DFT results

UMoC2 in Pnma, (102) surface, ending in U over C, U and MoC2
functional: DFT-r2SCAN
isotropic surface stress f (tensile positive): 1.9 N/m